formula & symmetry & functional & result \\
\hline
ScPtGe (scandium platinum germanide) & Pnma & DFT-r2SCAN & ħω_p (intraband, unscreened) 4.00 eV; lowest principal unscreened plasma frequency 3.42 eV; energy of the lowest plasmon mode 16.86 eV; total solar absorptance of an opaque surface 49 %; daylight transmittance of a 10 nm film 34 %; hyperbolic bandwidth 0.00 eV \\
Zr2CoCu & P4/mmm & DFT-r2SCAN & ħω_p (intraband, unscreened) 4.54 eV; energy of the lowest plasmon mode 14.42 eV; total solar absorptance of an opaque surface 45 %; daylight transmittance of a 10 nm film 34 %; hyperbolic bandwidth 0.00 eV; average interband ε₂ between 800 and 2500 nm 30 \\
BaZnSn4 & Cmcm & DFT-r2SCAN & ħω_p (intraband, unscreened) 3.58 eV; lowest principal unscreened plasma frequency 2.04 eV; energy of the lowest plasmon mode 11.83 eV; Q$_{LSP}$ (−ε′/ε″) at 633 nm 0.12; total solar absorptance of an opaque surface 38 %; daylight transmittance of a 10 nm film 21 % \\
MgCoAl4 & Pmma & DFT-r2SCAN & ħω_p (intraband, unscreened) 4.00 eV; lowest principal unscreened plasma frequency 3.25 eV; energy of the lowest plasmon mode 16.23 eV; total solar absorptance of an opaque surface 40 %; daylight transmittance of a 10 nm film 12 %; hyperbolic bandwidth 0.00 eV \\